First-principles data

Au2InGaTe4 in I-42m by MACE-MPA-0 (machine-learned potential) → unit-cell volume 523.8 Å³, number of formula units Z 2
CsCu2Br3 in Cmcm by AM05 → unit-cell volume 715.3 Å³, number of atoms in the cell 24
NpI3 in Cmcm by r²SCAN+rVV10 → unit-cell volume 604.3 Å³, number of atoms in the cell 16
Nd2FeAlO6 in P2_1/c by r²SCAN+U → unit-cell volume (Z = 2) 226.8 Å³, volume per atom 11.34 Å³
WMoS4 in P-3m1 by PET-MAD-S 1.6+D3(BJ) (machine-learned potential) → unit-cell volume 214.9 Å³, number of formula units Z 2, volume per atom 17.90 Å³
AlHS2 in Pmn2_1 by r²SCAN → unit-cell volume (8 atoms) 155.8 Å³
BaCoF6 in R-3m by r²SCAN → unit-cell volume (hexagonal axes, 24 atoms) 335.9 Å³
Al3BN2P2 in P-4m2 by optB88-vdW → unit-cell volume 104.4 Å³, number of atoms in the cell 8
LuBiO4 in C2/c by SevenNet-l3i5 (machine-learned potential) → unit-cell volume (24 atoms) 312.5 Å³
CdZnSi2Se6 in R3 by GGA-PBEsol → unit-cell volume (hexagonal axes) 647.1 Å³, number of formula units Z 3
NaP4N7 in Pmn2_1 by r²SCAN → unit-cell volume (24 atoms) 276.0 Å³, volume per atom 11.50 Å³
Cd6ZnS2Se5 in R3m by GGA-PBEsol → unit-cell volume (hexagonal axes, Z = 3) 1103 Å³, volume per atom 26.27 Å³
B2 CdAu by GGA-PBEsol → unit-cell volume 36.54 Å³, number of formula units Z 1
PbBiSbSe4 in R3m by LDA → unit-cell volume (hexagonal axes, 21 atoms) 574.6 Å³
FeCoAs in P-62m by r²SCAN → unit-cell volume (Z = 3) 112.0 Å³
AgCu7 in Fm-3m by vdW-DF-cx → unit-cell volume (Z = 4) 391.8 Å³
Nb3Co4Ag in C2/m by r²SCAN (remark: doubtful) → unit-cell volume 226.7 Å³, number of formula units Z 2, volume per atom 14.17 Å³
simple cubic Sn by MACE-MPA-0 (machine-learned potential) → unit-cell volume (1 atom) 29.20 Å³
LaYCN2O2 in P3m1 by r²SCAN → unit-cell volume 107.0 Å³, number of atoms in the cell 7
Ag4Zn8Al in Pmm2 by r²SCAN → unit-cell volume 204.8 Å³, number of atoms in the cell 13, volume per atom 15.75 Å³
NaBiTe2 in R3m by LDA → unit-cell volume (hexagonal axes) 384.7 Å³, number of formula units Z 3
Fe2Co2MnNi in P4/mmm by GGA-PBE → unit-cell volume 70.36 Å³, number of formula units Z 1, volume per atom 11.73 Å³
HgZnS2 in Cm by HSE → unit-cell volume 363.7 Å³, number of atoms in the cell 16, volume per atom 22.73 Å³
Co5In2Ni in Cm by GGA-PBEsol → unit-cell volume 209.6 Å³, number of formula units Z 2
Ga2TeSe in P-6m2 by PBE+D3(BJ) → unit-cell volume 217.7 Å³, number of atoms in the cell 8
MgBe2Se3 in Cc by GGA-PBEsol → unit-cell volume 471.2 Å³, number of atoms in the cell 24
HfP2O6F2 in P-3m1 by r²SCAN+rVV10 → unit-cell volume 146.1 Å³, number of formula units Z 1
Cd2SSe in R3m by r²SCAN → unit-cell volume (hexagonal axes, 12 atoms) 324.8 Å³
Sb3Se2 in R-3m by r²SCAN+SOC → unit-cell volume (hexagonal axes) 427.2 Å³, number of formula units Z 3
Fe6CoNi2Pd3 in C2/m by r²SCAN → unit-cell volume (Z = 2) 302.0 Å³, volume per atom 12.58 Å³
Y2Ni3RhB4C2 in C222 by GGA-PBEsol → unit-cell volume (Z = 2) 262.1 Å³
C10H6O6 in C2/c by PET-OMAD-S+D3(BJ) (machine-learned potential) → unit-cell volume 860.9 Å³, number of formula units Z 4